With r²SCAN, we obtain for TaSeO5 (P1) a non-polar reference's energy above the crystal of 138 meV/atom.
With LDA, we obtain for rhombohedral Bi2Te3 (-3.6% uniaxial strain along [1-100]) a lowest optical phonon at the zone centre (negative if imaginary) of 42.59 cm⁻¹.